First-principles data

trigonal Te (P3<sub>1</sub>21, trigonal) / r2SCAN+rVV10 / energy separation ΔE to the next valence band: 0.00 eV
Zn<sub>0.375</sub>Mg<sub>0.625</sub>TiO<sub>3</sub> (R-3, rhombohedral), substitutionally disordered alloy / HSE06 hybrid DFT / theoretical band gap E<sub>g</sub>: 4.95 eV
Zr2TeSe2 (Immm) / r2SCAN+rVV10 / imaginary part of the dielectric constant due to interband transitions at 0.5 eV: 18 / imaginary part of the dielectric constant due to interband transitions at 0.75 eV: 8.2 / imaginary part of the dielectric constant due to interband transitions at 1 eV: 5.8 / imaginary part of the dielectric constant due to interband transitions at 1.25 eV: 3.1 / imaginary part of the dielectric constant due to interband transitions at 1.5 eV: 3.2 / imaginary part of the dielectric constant due to interband transitions at 2 eV: 13
Y4MgSe5 (I4/m) / r2SCAN meta-GGA / average Y Bader charge: 1.68 e / average Mg Bader charge: 1.68 e / average Se Bader charge: -1.68 e
Ti<sub>2</sub>FeCoNi<sub>2</sub>GaAl (Pmm2, orthorhombic) / r2SCAN meta-GGA / mean density of states in a window of roughly ±0.2 eV centred on E<sub>F</sub>: 0.348 states/eV per atom / electron spin polarization in an energy window around E<sub>F</sub>: 86.32 % / maximum local spin moment: 1.347 μ_B
AgVF5 (C2/c) / r2SCAN+U / m<sub>e</sub>* along b: 7.8 m_e / effective mass of electrons along the crystallographic c axis: 13 m_e
Sr<sub>3</sub>GaAlSn<sub>2</sub> (Imm2, orthorhombic) / r2SCAN meta-GGA / occupation n_5s per Sn atom: 1.5 / centre of gravity of the occupied Sn 5s states with respect to the Fermi energy: -7.43 eV / occupation n_5p per Sn atom: 3.7 / centre of gravity of the occupied Sn 5p states with respect to the Fermi energy: -2.00 eV
largely disordered Y<sub>3</sub>Ti/a-ZrO<sub>2</sub> interface, with 7 interfacial O atoms per nm² / r2SCAN with HSE06 band edges (remark: a learned potential made the glass; doubtful) / hole barrier height: 4.394 eV
epsilon-Ag<sub>3</sub>Sn / PBEsol with spin–orbit coupling / plasma frequency ω<sub>p</sub>: 6.5 eV / r.m.s. band velocity at the Fermi level: 1.05 ×10⁶ m/s / sum of the spin-up and spin-down DOS at the Fermi energy: 0.26 per eV per atom / electron-phonon coupling parameter λ<sub>ep</sub>: 0.31 / electron–phonon transport coupling constant λ<sub>tr</sub>: 0.32 / λ<sub>tr</sub>-weighted median phonon energy: 9.5 meV
Nb<sub>6</sub>WIr (Amm2, orthorhombic) / r2SCAN meta-GGA / Nb-4d N(E<sub>F</sub>) per eV per Nb atom: 0.46 / W-5d N(E<sub>F</sub>) per eV per W atom: 0.38 / Ir-5d N(E<sub>F</sub>) per eV per Ir atom: 0.26
BiGaTeO<sub>6</sub> (P312, trigonal), point defect Te<sub>Ga</sub> / r2SCAN with HSE06 band edges (remark: further charges may be stable) / ε(3+/+) − E<sub>v</sub>: 1.69 eV / E<sub>c</sub> − ε(3+/+): 1.89 eV
Er<sub>2</sub>W<sub>3</sub>O<sub>12</sub> (Ia-3d, cubic) / PBE0 / heat of formation: -2.68 eV atom⁻¹